Q: What does r2SCAN+rVV10 give for monoclinic Ba3PtP (space group P2_1/c, No. 14)?
A: The barium 5d density of states at the Fermi energy per eV per barium atom is 0.43, the platinum 5d density of states at the Fermi energy per eV per platinum atom is 0.063 and the phosphorus 3p density of states at the Fermi energy per eV per phosphorus atom is 0.20.

Task: estimate the r2SCAN+U result for tetragonal BiMn(AsO4)2 (space group I-4m2, No. 119).
Answer: total DOS at the Fermi energy calculated with SOC 0.32 per eV per atom

Task: estimate the DFT-r2SCAN result for tetragonal CrAg8 (space group I4/mmm, No. 139).
Answer: optical absorption per unit volume of a small spherical particle in water between 400 and 700 nm 33 μm²/μm³ and optical absorption per unit volume of a small spherical particle in water between 700 and 1350 nm 1.9 μm²/μm³

Q: What does r2SCAN+rVV10 give for orthorhombic BaPbO3 (121) covered by chalcopyrite AgGaTe2 (110)?
A: The work of interfacial separation is 1.30 J/m2 and the shortest distance across the interface is 1.81 angstrom.

Q: What does DFT-HSE06 give for monoclinic Mo3ReS5Se3 (space group Cm, No. 8)?
A: The DOS within ~0.4 eV of E_F is 0.193 states/eV per atom.

Q: What does DFT-r2SCAN give for 189Os Mössbauer spectroscopy of triclinic OsSi4As4 (space group P1, No. 1)?
A: The δ(Os) relative to the ¹⁸⁹Ir source is 0.31 mm/s.

Q: What does r2SCAN with spin–orbit coupling give for holes in KPO3NH3 (space group P21/c) (remark: The holes are so heavy that they may hop rather than move in bands, which the calculation assumes)?
A: The maximum power factor per unit relaxation time (PF/τ) at room temperature is 2.2 ×10¹⁰ W/(m K² s), the maximum power factor per unit relaxation time (PF/τ) at 600 K is 1.4 ×10¹⁰ W/(m K² s) and the maximum power factor per unit relaxation time (PF/τ) at 900 K is 1.0 ×10¹⁰ W/(m K² s).

Task: estimate the DFT-r2SCAN result for tetragonal Mg8Ir (space group I4/mmm, No. 139).
Answer: total DOS at the Fermi energy calculated with SOC 0.33 per eV per atom and E_coh (SOC) 2.32 eV per atom

Q: What does r2SCAN+rVV10 give for Rb2TlScBr6 (space group R-3)?
A: The average volume per atom is 35.7 Å³/atom.

Q: What does DFT-r2SCAN give for hexagonal CuIn (space group P6/mmm, No. 191)?
A: The reflectance trough wavelength is 650 nm and the R_min at the reflectivity dip is 69 %.

Q: What does PET-OMAD-S (machine-learned potential) give for LuO2 (space group P-1)?
A: The lowest Γ-point phonon frequency excluding acoustic modes (imaginary reported as negative) is 49.33 cm^-1.

Task: estimate the DFT-r2SCAN result for tetragonal Ti2CuAl (space group P4/mmm, No. 123).
Answer: mean atoms-in-molecules (AIM) charge on Ti 0.94 e, mean atoms-in-molecules (AIM) charge on Cu -1.49 e and mean atoms-in-molecules (AIM) charge on Al -0.39 e

Task: estimate the DFT-r2SCAN result for CuMo2SbO8 (space group C2/c).
Answer: K_0 75 GPa

Q: What does r2SCAN with HSE06 band edges give for the point defect La_{Ba} in trigonal BaCu2GeS4 (space group P3_121, No. 152)?
A: The 300 K emission peak width (FWHM) for capture of a VBM hole by the -1 charge state is 0.42 eV.

Task: estimate the DFT-r2SCAN result for monoclinic SrGaTaO5 (space group C2/c, No. 15).
Answer: K_0 119 GPa

Q: What does r2SCAN+U give for RbBe2PuCl8 (space group R-3)?
A: The Be–Cl nearest-neighbor distance is 1.93 angstrom, the Pu–Cl nearest-neighbor distance is 2.75 angstrom and the Rb–Cl nearest-neighbor distance is 3.61 angstrom.